compound	symmetry	case	functional	remark	result	experiment
bixbyite scandium(III) oxide	Ia-3, No. 206	Br interstitial migration, q=+1	HSE06	-	migration barrier in all three dimensions 1.83 eV	-
MoNi3Pd3	P63/m, No. 176	-	r2SCAN	-	real dielectric function ε1(633 nm) -10; optical dielectric constant (imaginary part, 633 nm) 37	-
Y2NiAg3	Pmm2, No. 25	-	r2SCAN	-	calculated band gap Eg 0.00 eV	-
HfV3Si2C2	P3m1, No. 156	-	PET-OMat-S (machine-learned potential)	-	lowest optical-branch frequency at the BZ center (negative for an imaginary mode) 100.1 cm⁻¹	-
CoGaCrO4	P4122, No. 91	temperature: 600 K	r2SCAN+U	-	a-axis phonon thermal conductivity κph 11 W/(m K); κ_lat (b axis) 11 W/(m K); lattice part of the thermal conductivity along c 12 W/(m K)	-
Sc3Rh4Zn	R-3m, No. 166	-	AM05	doubtful: it includes the strain energy of another functional's geometry	E_form -0.86 eV per atom	-
Mn3Sb(PO4)4	Cm, No. 8	-	r2SCAN+U	-	logarithmic volume derivative of the magnetic moment 0.06; hydrostatic bulk modulus 36.5 GPa	-
CdC5ONH5Cl2	C2/c, No. 15	holes	HSE06 + SOC	-	S (600 K, doping 1e+18 cm⁻³) 743 uV/K; S (600 K, doping 1e+19 cm⁻³) 545 uV/K; S (600 K, doping 1e+20 cm⁻³) 346 uV/K; S (600 K, doping 1e+21 cm⁻³) 142 uV/K	-
zinc-blende ZnPo	-	-	HSE06+D3	-	calculated Eg^dir 0.62 eV; calculated Eg (with SOC) 0.00 eV; calculated density 7.50 g/cm³; formation energy with respect to competing phases -255 meV per atom	density = 7.2 g/cm³ (sphalerite)
WSn2	I4/mcm	-	HSE06	-	lowest optical-branch frequency at the BZ center (negative for an imaginary mode) 105.8 cm⁻¹	-
Pb2(SeO4)F2	C2/c, No. 15	-	r2SCAN	-	nearest-neighbour Se–O distance 1.64 Å; nearest-neighbour Pb–F distance 2.43 Å	-
cadmium(II) sulfide	Cm, No. 8	Hg_{Cd} (site 6 of 6), 1 out of 18	optB86b-vdW	doubtful: it includes the strain energy of another functional's geometry	ΔE_sub 1.05 eV	-
Ti2Ta2N5	C2/m	-	r2SCAN	-	calculated density 9.12 g/cm³; energy of cohesion 7.01 eV per atom; DOS at the Fermi level 0.28 per eV per atom	-
Al3Cd in contact with a-HfO2	-	-	r2SCAN with HSE06 band edges	a learned potential made the glass; doubtful	ΦBp 4.411 eV	-
ordered Ga1.5Al0.5AsN	P3m1, No. 156	-	r2SCAN	-	E_form -0.22 eV per atom	-
ordered Rb0.25K0.25Na0.5Li3SiO4	I4/m, No. 87	-	r2SCAN	-	formation energy relative to the convex hull 0.0 meV per atom; energy of cohesion 4.92 eV per atom; calculated density 2.74 g/cm³	-
barium titanium oxide	C2221, No. 20	Ta_{Ti}, Wyckoff site 4a, (x, y, z) = (0.03, 0, 0), atomic chemical potentials minimizing the defect formation energy	r2SCAN with HSE06 band edges	further charges may be stable	defect formation energy at the valence band maximum (q = +1) -3.13 eV	-
Ag2BiCl5	C2/c	-	r2SCAN+rVV10	-	calculated Eg^dir 2.53 eV; calculated Eg (with SOC) 1.68 eV	-
Ba4In2Te2S5	P4/mbm, No. 127	In 3d core-level photoemission, reference: indium, in space group 139	r2SCAN	-	VBM-referenced binding energy (BE) 443.92 eV; chemical shift of the core level 0.02 eV; core-level shift excluding final-state screening -0.84 eV; core-hole screening contribution to the binding energy shift 0.87 eV	-
MgGeO3	P21/m	electrons	HSE06 + SOC	-	maximum PF/τ at 300 K 2.6 ×10¹⁰ W/(m K² s); maximum PF/τ at 600 K 7.3 ×10¹⁰ W/(m K² s); maximum PF/τ at 900 K 13 ×10¹⁰ W/(m K² s)	-
α-titanium nitride iodide	-	-	HSE06 + SOC	-	σa/τ (undoped, 300 K) 0.00041 ×10¹⁸ per Ω m s; σa/τ (undoped, 600 K) 0.10 ×10¹⁸ per Ω m s; σa/τ (undoped, 900 K) 0.82 ×10¹⁸ per Ω m s; undoped electrical conductivity over relaxation time along the b axis at 300 K 0.00024 ×10¹⁸ per Ω m s; undoped electrical conductivity over relaxation time along the b axis at 600 K 0.052 ×10¹⁸ per Ω m s; undoped electrical conductivity over relaxation time along the b axis at 900 K 0.39 ×10¹⁸ per Ω m s	-
LaCrO3	Pnma	-	r2SCAN	without scattering by spins	phononic thermal conductivity κph parallel to the crystallographic a axis at 300 K from the BTE at the r2SCAN level 6.38 W/(m K); component of the lattice thermal conductivity tensor along b at 300 K (DFT-r2SCAN, BTE) 4.79 W/(m K); lattice thermal conductivity κL in the c direction at 300 K from the phonon BTE with the r2SCAN functional 6.51 W/(m K); r2SCAN-BTE orientationally averaged lattice thermal conductivity at 300 K in the isotopically pure limit 5.92 W/(m K); lattice thermal conductivity along the most conductive direction at 300 K (BTE, r2SCAN) 6.51 W/(m K)	thermal conductivity = 0.04 W/(cm K) (perovskite)
cadmium(II) telluride	-	V_{Cd}–V_{Cd} pair	HSE06	v_Cd–v_Cd(0) can rearrange into a lower defect; the host may rearrange around v_Cd–v_Cd(0); v_Cd–v_Cd can rearrange into a lower defect; shallow levels aren't counted	most positive stable charge state 0 e	-
MgCd2AsClI2	Pm	-	PBEsol	-	lowest optical-branch frequency at the BZ center (negative for an imaginary mode) 25.27 cm⁻¹	-
NaCuPO4	P212121, No. 19	-	r2SCAN and HSE06	-	second-order elastic constant C44 36.1 GPa; second-order elastic constant C55 41.5 GPa; second-order elastic constant C66 40.3 GPa	-
CaCdO2	Fd-3m	-	r2SCAN+rVV10	-	magnetic moment per atom 0.00 Bohr magnetons per atom	-
C11H20N2O3	P1, No. 1	-	HSE06+D3(BJ)	-	calculated minimum vertical band gap 6.389 eV	-
Sn3Ge2Te6	R-3m, No. 166	-	r2SCAN+rVV10	-	nearest-neighbour Ge–Te distance 2.82 Å; nearest-neighbour Sn–Te distance 2.98 Å	-
Ti3CuO	Cmcm, No. 63	-	r2SCAN	-	nearest-neighbour Ti–O distance 2.08 Å; nearest-neighbour Ti–Cu distance 2.57 Å	-
AgBiS2	R-3m	-	r2SCAN	-	mass fraction released as S in the first step 2.8 %	-
C7BrF4N	Pna21, No. 33	4 GPa	r2SCAN+D3(BJ)	-	electron effective mass m* 2.76 m_e	-
TiSnTe6	C2/m, No. 12	-	r2SCAN+rVV10	-	Ti 3d electron count per atom (filled states) 2.9; VBM-referenced center of mass of the occupied Ti 3d partial DOS -1.90 eV; Sn 5s electron count per atom (filled states) 1.6; VBM-referenced center of mass of the occupied Sn 5s partial DOS -6.96 eV; Sn 5p electron count per atom (filled states) 2.2; Te 5s electron count per atom (filled states) 1.9	-